Computed values

Q: What does r2SCAN give for Ga2Li2S3Se in C2, #5 (shear strain of +2.25% between the [001] and [010] directions)?
A: The lowest zone-centre optic mode frequency (negative when imaginary) is 99.22 cm-1, the ε∞ (isotropic average) is 4.771 and the direction-averaged n(0) is 2.184.

Q: What does r2SCAN+D3(BJ) give for Bi2OS2 in P4/nmm (+4.5% shear strain between [001] and [100])?
A: The lowest zone-centre optic mode frequency (negative when imaginary) is 24.06 cm-1.

Task: estimate the r2SCAN result for BeCdGe2Bi4 in I-4, #82.
Answer: lowest zone-centre optic mode frequency (negative when imaginary) 32.77 cm-1

Task: estimate the r2SCAN result for Cd3Se2Te in P3m1 (+1.5% biaxial strain in the (0001) plane).
Answer: lowest zone-centre optic mode frequency (negative when imaginary) 19.96 cm-1

Q: What does HSE06 give for V3C2Si in P6_3/mmc, #194?
A: The lowest zone-centre optic mode frequency (negative when imaginary) is 89.64 cm-1.

Q: What does PBEsol give for CrNi5 in Cmmm?
A: The lowest zone-centre optic mode frequency (negative when imaginary) is 186.0 cm-1.

Task: estimate the PET-OMAD-S (machine-learned potential) result for AlTi4C2Te in P-6m2, #187.
Answer: lowest zone-centre optic mode frequency (negative when imaginary) 100.5 cm-1

Q: What does HISS give for TiRh5 in Cmmm (at 15 GPa)?
A: The lowest zone-centre optic mode frequency (negative when imaginary) is 153.8 cm-1.